- WSnO4 (Pnna), +0.5% biaxial strain in the (001) plane: DFT-HSE06 maximum first-shell Sn–neighbour separation r<sub>max</sub> 2.386 Å, ε<sub>zz</sub> (z normal to the (001) plane) -0.375 %